crystal & space group & system & method & remark & result \\
\hline
trigonal Al$_{3}$PAs$_{2}$ & P-3m1, trigonal & - & DFT (PBEsol) & doubtful & density of states within about 0.2 eV of the Fermi level 0.362 states/eV per atom \\
trigonal VTiSiC$_{3}$ & P3m1, trigonal & +1.2% shear strain between [11-20] and [1-100] & hybrid DFT (HSE06) & - & density of states within about 0.2 eV of the Fermi level 0.255 states/eV per atom; energy relative to the unstrained cell 0.600 meV/atom; shear stress 1.400 GPa \\